We ran r²SCAN+U+rVV10 on KCuVCl6 in C2 and found that its energy above hull is 22 meV/atom and its density is 2.65 g/cm³. When SmCoB5O10 in P21/c is calculated with r²SCAN+U (remark: 4f levels left out), the energy above hull is 0.0 meV/atom, the density is 4.56 g/cm³ and the net moment without 4f moments is 3 μB per formula unit. When monoclinic C$_{13}$H$_{18}$O$_{6}$ in C2, monoclinic is calculated with r²SCAN+rVV10, the energy above hull is 223 meV/atom, the cohesive energy is 4.66 eV/atom and the density is 1.43 g/cm³. We ran r²SCAN+rVV10 on Rb2U2S5 in Cmce and found that its energy above hull is 0.0 meV/atom, its cohesive energy is 4.98 eV/atom, its density is 5.75 g/cm³ and its formation energy with spin-orbit coupling is -1.752 eV/atom. When C10H10N2 in P21 is calculated with r²SCAN+rVV10, the energy above hull is 187 meV/atom, the cohesive energy is 5.01 eV/atom and the density is 1.31 g/cm³. When NaRa4Sb3O12 in Im-3m is calculated with r2SCAN, the energy above hull is 0.0 meV/atom, the cohesive energy is 4.72 eV/atom, the density is 8.25 g/cm³ and the formation energy with spin-orbit coupling is -2.280 eV/atom. When orthorhombic CuCrHfS$_{4}$ in Imma, orthorhombic is calculated with r2SCAN, the energy above hull is 0.0 meV/atom, the cohesive energy is 4.91 eV/atom, the density is 5.38 g/cm³ and the formation energy with spin-orbit coupling is -1.252 eV/atom. We ran r²SCAN+rVV10 on CaSn3Br8 in R-3m and found that its energy above hull is 36 meV/atom, its cohesive energy is 3.20 eV/atom, its density is 4.27 g/cm³ and its formation energy with spin-orbit coupling is -1.152 eV/atom. We ran r2SCAN on monoclinic K$_{2}$MoO$_{3}$(SeO$_{3}$) in P2$_{1}$/c, monoclinic and found that its energy above hull is 0.0 meV/atom, its cohesive energy is 4.54 eV/atom and its density is 3.54 g/cm³. When rhombohedral Tl$_{2}$HoInI$_{6}$ in R3, rhombohedral is calculated with r²SCAN+rVV10 (remark: 4f levels left out), the energy above hull is 49 meV/atom, the density is 5.46 g/cm³ and the formation energy with spin-orbit coupling is -0.947 eV/atom. When trigonal Rb$_{3}$InV$_{2}$O$_{8}$ in P$\bar{3}$m1, trigonal is calculated with r2SCAN, the energy above hull is 0.0 meV/atom, the cohesive energy is 5.02 eV/atom and the density is 4.28 g/cm³. When monoclinic Sr$_{4}$MoO$_{6}$ in C2/c, monoclinic is calculated with r²SCAN+U, the energy above hull is 27 meV/atom and the density is 5.39 g/cm³. We ran r²SCAN+rVV10 on trigonal Rb$_{3}$AgHg$_{2}$Cl$_{8}$ in P$\bar{3}$m1, trigonal and found that its energy above hull is 60 meV/atom, its cohesive energy is 2.68 eV/atom, its density is 4.07 g/cm³ and its formation energy with spin-orbit coupling is -1.417 eV/atom. When letovicite (N$_{3}$H$_{13}$S$_{2}$O$_{8}$) is calculated with r²SCAN+rVV10, the energy above hull is 0.0 meV/atom, the cohesive energy is 3.80 eV/atom and the density is 1.92 g/cm³. Measurements on it find a density of 1.83 g/cm³ (letovicite). When orthorhombic In$_{2}$NpCl$_{3}$F$_{3}$ in Amm2, orthorhombic is calculated with r2SCAN, the energy above hull is 179 meV/atom, the cohesive energy is 4.08 eV/atom and the density is 5.23 g/cm³. We ran r2SCAN on monoclinic TaSbO$_{5}$ in P2$_{1}$/m, monoclinic and found that its energy above hull is 155 meV/atom, its cohesive energy is 5.64 eV/atom, its density is 5.23 g/cm³ and its formation energy with spin-orbit coupling is -2.107 eV/atom. When trigonal Rb$_{2}$LiCoBr$_{6}$ in P$\bar{3}$m1, trigonal is calculated with r²SCAN+U+rVV10, the energy above hull is 66 meV/atom and the density is 4.13 g/cm³. When orthorhombic MgH$_{4}$C$_{4}$O$_{6}$ in I222, orthorhombic is calculated with r2SCAN, the energy above hull is 146 meV/atom, the cohesive energy is 5.05 eV/atom and the density is 2.16 g/cm³. We ran r²SCAN+U on CuNiF4 in P21/c and found that its energy above hull is 6 meV/atom and its density is 4.90 g/cm³. We ran r²SCAN+rVV10 on Mg3ZnBr8 in R-3m and found that its energy above hull is 14 meV/atom, its cohesive energy is 3.10 eV/atom and its density is 4.11 g/cm³. When rhombohedral Sc3NaRb2F12 in R-3m, #166 is calculated with r2SCAN, the energy above hull is 57 meV/atom, the cohesive energy is 5.24 eV/atom and the density is 2.88 g/cm³. When monoclinic RbNp(PO$_{4}$)$_{2}$ in C2/m, monoclinic is calculated with r²SCAN+U, the energy above hull is 33 meV/atom and the density is 4.16 g/cm³. We ran r²SCAN+rVV10 on monoclinic HoIBr$_{2}$ in C2/m, monoclinic (remark: 4f levels left out) and found that its energy above hull is 2 meV/atom, its density is 5.10 g/cm³ and its formation energy with spin-orbit coupling is -1.940 eV/atom. We ran r²SCAN+U on monoclinic Sr$_{3}$Co$_{2}$TaO$_{9}$ in C2, monoclinic and found that its energy above hull is 34 meV/atom, its density is 6.45 g/cm³ and its formation energy with spin-orbit coupling is -2.527 eV/atom. We ran r²SCAN+rVV10 on monoclinic Rb$_{2}$TlInCl$_{4}$ in P2/m, monoclinic and found that its energy above hull is 67 meV/atom, its cohesive energy is 3.14 eV/atom, its density is 3.91 g/cm³ and its formation energy with spin-orbit coupling is -1.631 eV/atom. We ran r²SCAN+rVV10 on C6H20N2O9Pt in P-1 and found that its energy above hull is 150 meV/atom, its cohesive energy is 4.19 eV/atom, its density is 2.46 g/cm³ and its formation energy with spin-orbit coupling is -0.656 eV/atom. We ran r2SCAN on tetragonal MgInAlO$_{4}$ in P4$_{1}$22, tetragonal and found that its energy above hull is 77 meV/atom, its cohesive energy is 5.36 eV/atom and its density is 5.04 g/cm³. We ran r²SCAN+U on alluaudite-type KCu$_{4}$(AsO$_{4}$)$_{3}$ and found that its energy above hull is 0.0 meV/atom and its density is 4.76 g/cm³. When CsSb2 in C2/m is calculated with r²SCAN+rVV10, the energy above hull is 0.0 meV/atom, the cohesive energy is 2.57 eV/atom, the density is 4.84 g/cm³ and the formation energy with spin-orbit coupling is -0.452 eV/atom. When SrIn2PaCl8 in Pmmm is calculated with r²SCAN+rVV10, the energy above hull is 53 meV/atom, the cohesive energy is 4.02 eV/atom, the density is 3.98 g/cm³ and the formation energy with spin-orbit coupling is -1.962 eV/atom. When tetragonal YPaGe$_{2}$O$_{8}$ in I$\bar{4}$m2, tetragonal is calculated with r2SCAN, the energy above hull is 23 meV/atom, the cohesive energy is 6.31 eV/atom, the density is 6.23 g/cm³ and the formation energy with spin-orbit coupling is -2.904 eV/atom. When triclinic Fe$_{3}$Pa(BO$_{3}$)$_{4}$ in P1, triclinic is calculated with r²SCAN+U, the energy above hull is 73 meV/atom, the density is 5.11 g/cm³ and the formation energy with spin-orbit coupling is -2.490 eV/atom.